Calculated properties

crystal & space group & theory & isochoric specific heat at 298 K [J/(g K)] \\
\hline
Ba$_{4}$GeI$_{4}$ & C2/m, #12 & r2SCAN+rVV10 & 0.196 \\